We ran r²SCAN on Sc2SeS2 in Immm and found that its ε∞ is 7.62, its ε_ion is 10.9, its refractive index is 2.76, its Δn is 0.217, its below-gap reflectance is 0.219 and its clamped-ion polarisability is 18.8 Å³ per formula unit.

When copper diarsenate in C2/m is calculated with r²SCAN, the magnitude of the As quadrupole coupling constant is 108 MHz and the highest nuclear quadrupole resonance frequency of arsenic is 54.9 MHz.

When Li3Cr2NpS6 in C2/m is calculated with r²SCAN, the main component Vzz of the EFG tensor at Cr is 0.38 ×10²¹ V/m², the chromium electric field gradient (EFG) asymmetry parameter is 0.94, the magnitude of the Cr quadrupole coupling constant is 1.39 MHz and the highest nuclear quadrupole resonance frequency of chromium is 0.789 MHz.

When SrAg2PuF8 in Pmmm is calculated with HSE, the computed Eg is 2.33 eV.

We ran r2SCAN+rVV10 on the BaS(100)/BaGeF6(10-10) interface and found that its W_sep is 0.268 J/m^2, its shortest interatomic distance across the interface is 2.83 Å and its potential step due to the interface dipole is -0.297 eV.

When K2SbB3O8 in P2_1/c (at T = 600 K) is calculated with r²SCAN, the frequency at which the normalised accumulated lattice thermal conductivity for 100 nm crystallites reaches 50% is 62 cm⁻¹ and the frequency at which the normalised accumulated lattice thermal conductivity for 100 nm crystallites reaches 90% is 429 cm⁻¹.

When C16H36I8N4O4Pb3 in P-1 is calculated with r2SCAN+rVV10, the I 5p PDOS per atom integrated over occupied states is 5.4 and the occupied I 5p band center relative to the valence band maximum is -1.18 eV.

When Ag2HgGeTe2Se2 in C2 is calculated with GGA-PBEsol, the θD from elastic constants is 158.7 K.

We ran HSE on CaCo4As12 in Im-3 and found that its computed Eg is 0.00 eV.

When ordered Sn0.75Ge0.25S2 in P2/m is calculated with r2SCAN+rVV10, the E_f is -0.45 eV per atom.

We ran r²SCAN on K4Hf5O12 in P-3m1 and found that its frequency ω of the strongest infrared-active mode is 608 cm⁻¹, its intensity of the strongest IR band is 4221 km/mol, its total IR intensity is 19879 km/mol and its highest polar longitudinal optical phonon frequency is 855 cm⁻¹.

When Cu2PO4 in P-1 (at 300 K) is calculated with r²SCAN, the κL is 1.6 W/mK, the isotopically pure lattice thermal conductivity is 1.6 W/mK, the phonon thermal conductivity for a grain size of 100 nm is 1.4 W/mK, the lattice heat diffusivity is 0.63 mm²/s and the volumetric heat capacity at constant volume is 2.51 MJ/(m³ K).

When PtAl4Ge in P4/mmm is calculated with r²SCAN, the average volume of platinum atoms by Bader partitioning is 41.8 Å³, the average volume of aluminum atoms by Bader partitioning is 8.0 Å³ and the average volume of germanium atoms by Bader partitioning is 33.0 Å³.

When a dilute Si solute in SrRuO3 in I4/mcm is calculated with r²SCAN (remark: it replaces Ru), the ΔH_sol at saturation is 1.81 eV and the volume change of the host lattice is -11.1 Å³ per solute atom.

We ran r²SCAN on niobium(IV) oxide in P2_1/c and found that its highest polar longitudinal optical phonon frequency is 743 cm⁻¹.

When K2Ag2TiSe4 in C222 is calculated with GGA-PBEsol (remark: doubtful), the effective mass of electrons is 0.80 m_e.

We ran r2SCAN+SOC on RuPb8 in P-62m and found that its volume is 28.7 A^3/atom.

We ran r2SCAN+rVV10 on the Mo2GaC(0001)/TaO2(110) interface and found that its W_sep is 2.99 J/m^2, its shortest interatomic distance across the interface is 1.97 Å and its junction contact potential is 0.48 eV.

When BaMg2Au in Cmcm is calculated with r²SCAN, the unscreened Drude plasma frequency ħω_p is 3.39 eV, the minimum Drude plasma frequency over polarization directions is 2.60 eV, the energy of the lowest-lying plasmon is 8.08 eV, the negative of the ratio of the real to the imaginary part of the permittivity at 633 nm is 0.27, the solar absorptance of an opaque sample is 37 % and the luminous transmittance of a 10 nm thick film is 28 %.

When TiMnIrSn in F-43m is calculated with r²SCAN, the fractional change in magnetic moment per fractional change in volume is 0.83 and the hydrostatic bulk modulus is 162 GPa.

We ran r2SCAN + spin-orbit coupling on holes in BiZnInS4 in Imma (remark: The undoped crystal's own electrons and holes change the coefficient by 10 μV/K or more up to 10¹⁹ per cm³ at 900 K, and the second set's often at heavier doping and lower temperature too. Those values hang on the gap, and on giving electrons and holes the same relaxation time. r2SCAN usually makes a gap too narrow. HSE06 gives these bands a gap of 1.20 eV) and found that its Seebeck coefficient S at T = 600 K and doping concentration 1e+18 cm⁻³ is 724 μV K⁻¹, its Seebeck coefficient S at T = 600 K and doping concentration 1e+19 cm⁻³ is 531 μV K⁻¹, its Seebeck coefficient S at T = 600 K and doping concentration 1e+20 cm⁻³ is 334 μV K⁻¹ and its Seebeck coefficient S at T = 600 K and doping concentration 1e+21 cm⁻³ is 144 μV K⁻¹.

We ran r²SCAN on MgTi5S10 in P-1 and found that its bulk resistivity times mean free path along the axis where the product is largest is 183 ×10⁻¹⁶ Ω m².

When HfTiSe3 in R-3 is calculated with r2SCAN+rVV10, the net magnetic moment μ is 0.00 μ_B/atom.

When the Sm(0001)/Ca2ZnN2(110) interface is calculated with r2SCAN+rVV10, the shortest interatomic distance across the interface is 2.20 Å and the potential step due to the interface dipole is 0.56 eV.